First-principles data

Crystal	Space group	System	Theory	Remark	Result	experiment
Rb3AgTe	P6_3/m	-	r2SCAN	-	ρ 3.711 g/cm^3; average nearest-neighbour interatomic distance 3.333 angstrom; a-axis length 9.641 angstrom; c-axis lattice parameter 5.468 angstrom; ⟨dNN⟩ (Rb site, 4-fold coordination) 3.672 angstrom	-
YScAl4N6	Pm	-	PBEsol	-	V/N 9.9 Å³/atom	-
Ca2P2S6	P21/c	-	r²SCAN shifted to the HSE06 gap	-	optical absorption edge at 1 μm⁻¹ (direct transitions only) 4.35 eV; calculated onset energy in excess of the band gap Eg 0.13 eV; optical absorption edge at 10 μm⁻¹ (direct transitions only) 4.50 eV; direct-transition absorption coefficient α(589 nm) 0.00 per μm; η_max of an ideal 0.5 μm thick solar cell (direct transitions only) 0.0 %	-
Na2Au2UTe4	C2/m	-	r²SCAN+rVV10	-	E above hull 42 meV per atom; cohesive energy 3.61 eV/atom; ρ 7.89 g/cm^3	-
K2NbCl6	P-3m1	neutral Nb_i, calculated in a cell of 27 atoms	r2SCAN	-	electronic density of states near the Fermi level (within about 0.4 eV) 0.562 states/eV per atom	-
NiCoPuO6	P-31c	-	r²SCAN+U	-	average Bader charge of Ni 1.44 e; average Bader charge of Co 1.50 e; average Bader charge of Pu 2.73 e; average Bader charge of O -0.95 e	-
Pt2AlTe6	P-31m	-	r²SCAN+D4	-	shear modulus μ 17 GPa; elastic modulus (E) 43 GPa	-
Cu2In2STeSe2	C2	-	LDA	-	ΔHf -0.40 eV/atom	-
TiPd6Ag	P4/mmm	-	r2SCAN	-	stiffness coefficient c11 205 GPa; stiffness coefficient c12 161 GPa; stiffness coefficient c13 151 GPa; stiffness coefficient c33 216 GPa; stiffness coefficient c44 82.6 GPa; stiffness coefficient c66 95.1 GPa	-
P-6m2 NbN (10-10) on top of F-43m AlP (110)	-	-	r²SCAN+rVV10 with HSE06 band edges	this method failed a lab check: a barrier's change between two metals on one substrate	n-SBH 0.28 eV; p-SBH 1.98 eV	-
SrPtPb	P63/mmc	-	HSE06	-	electronic density of states near the Fermi level (within about 0.2 eV) 0.349 states/eV per atom	-
C34H28CoN4O10	P-1	-	r²SCAN+rVV10	-	E above hull 194 meV per atom; cohesive energy 5.22 eV/atom; ρ 1.65 g/cm^3	-
Sc3Mg2Ru	P4/mmm	-	r2SCAN	metallic, and in good metals electrons carry most of the heat	K/G 1.64; longitudinal wave velocity 5.66 km s⁻¹; S-wave velocity VS 3.28 km s⁻¹; Debye-averaged speed of sound 3.64 km s⁻¹; TD 391 K; κ_min 0.89 W/mK	-
Sr2InWO6	P21/c	-	r²SCAN+U and HSE06	-	static k value 19.7	-
La4NTeSe2	Cmcm	-	r²SCAN+rVV10	-	EFG Vzz (N) 0.73 ×10²¹ V/m²; η of the EFG at N 0.19; magnitude of the N quadrupole coupling constant 0.360 MHz; highest pure quadrupole resonance frequency of nitrogen 0.287 MHz; EFG Vzz (Te) 17.7 ×10²¹ V/m²; η of the EFG at Te 0.15	-
diamond (C)	-	-2.4% strain applied along the [111] axis	HSE12s	-	calculated band gap 5.35 eV	unstrained C (diamond, Fd-3m): band gap = 5.4 eV (298 K)
Zn2CoF6	C2/c	-	r²SCAN+U	-	AFM ordering temperature (TN) 3.9 K; mean-field critical temperature 6.2 K; TCW 2.6 K; magnon energy bandwidth 1.7 meV; spin-wave velocity vsw (maximum) 0.28 km s⁻¹; min. magnon speed 0.17 km s⁻¹	-
Fe2NiAl	P4/mmm	-	r2SCAN	-	N_3d(EF) of Fe in states/(eV·Fe atom) 0.80; N_3d(EF) of Ni in states/(eV·Ni atom) 0.74; N_3p(EF) of Al in states/(eV·Al atom) 0.28	-
Rh4Pd2In2C	I4/mmm	-	r2SCAN	-	compression modulus 199 GPa	-
PdCu3Au	Cm	at 8 GPa	EAM (force field)	-	V/N 12.8 Å³/atom	-
Al2CS	I-42d	Na_Al	the study of a defect (r²SCAN, along one configuration coordinate)	-	full width at half-maximum (FWHM) of the defect-related PL band at 300 K 0.34 eV; Huang–Rhys parameter S of the defect center 4.9	-
alpha-BiFeO3	-	vanadium substituting for Bi, 1 out of 8	r²SCAN+rVV10	doubtful: the run may have ended in a false, metastable or unconverged electronic or spin state	calculated max. energy gap near EF 0.740 eV; calculated gap between the highest occupied and lowest unoccupied levels 0.000 eV	-
Sr2ScAlSe5	Cmc2_1	electron carriers	r²SCAN + SOC	-	Seebeck coefficient at 900 K and a carrier concentration of 1e+18 cm⁻³ -609 uV/K; Seebeck coefficient at 900 K and a carrier concentration of 1e+19 cm⁻³ -411 uV/K; Seebeck coefficient at 900 K and a carrier concentration of 1e+20 cm⁻³ -218 uV/K; Seebeck coefficient at 900 K and a carrier concentration of 1e+21 cm⁻³ -54 uV/K	-
LuTaO4	P2/c	+2.4% strain along [010], no Poisson relaxation	r2SCAN	-	calculated smallest direct gap 4.960 eV	-
α-Pt2Si	-	-	r2SCAN	-	ρλ product along the least favorable axis 16.9 ×10⁻¹⁶ Ω m²	-
Gd2Re3B6	C2/c	(110) facet, top layer GdB, then ReB	r2SCAN	-	outward displacement of the outermost B atoms relative to the slab centre -0.16 angstrom; outward displacement of the outermost Gd atoms relative to the slab centre 0.00 angstrom	-
Y2Sn3Sb	I4_1/amd	-	r2SCAN	-	N_4d(EF) of Y in states/(eV·Y atom) 0.40; N_5s(EF) of Sn in states/(eV·Sn atom) 0.037; N_5p(EF) of Sn in states/(eV·Sn atom) 0.26; N_5s(EF) of Sb in states/(eV·Sb atom) 0.027; N_5p(EF) of Sb in states/(eV·Sb atom) 0.29	-
HgZnAs4	Pc	-	r²SCAN+rVV10	-	shear modulus μ 28 GPa; elastic modulus (E) 73 GPa	-
Ba2PtSiO6	C2/c	-	r2SCAN	-	V/N 15.0 Å³/atom	-
SrZnGe2O6	C2/c	-	r2SCAN	-	ΔHf -2.09 eV/atom	-
wurtzite AlSb	P63mc	Sb on Al's site, in the growth that favours it most	r²SCAN+rVV10 with HSE06 band edges	further charges may be stable	energy of defect formation with the Fermi level at the gap centre 1.54 eV	-
TaW7	P4/mmm	-	PBEsol + SOC	-	resistivity at 300 K with current parallel to a 5.9 μΩ·cm; resistivity ρc at T = 300 K 6.0 μΩ·cm	-